Simulation summary

Formula  Symmetry  Method  Remark  net magnetisation [μB per formula unit]
Heusler SnHfCo₂  Fm3̄m  r²SCAN  -  2.0
Ti3TaFe4Sb4  P-43m  r²SCAN  -  3.0
Sn₂ZnHgP₄  I4̄2m  r²SCAN+rVV10  -  0.00
Rh₂Mg₇Gd  P2/m  r²SCAN  -  0.00
LaMn3O4  Pm-3n  r²SCAN  another spin order may be lower  12.21
Ni₄SiTe₂  R3̄m  r²SCAN  -  0.00
Ti₁₂O₂₃  C2/m  GGA-PBEsol  -  0.00
Sr₃RuC₄N₄  P1̄  r²SCAN+rVV10  -  0.00
Cu₂YCa₂Si₂S  R3̄m  r²SCAN  -  0.00
Bi₂O₃  P4/nmm  optB86b-vdW  -  0.00
AlNb₂C MAX phase  -  GGA-PBE  -  0.00
NiKBO₃  P2₁3  r²SCAN+U  -  0.00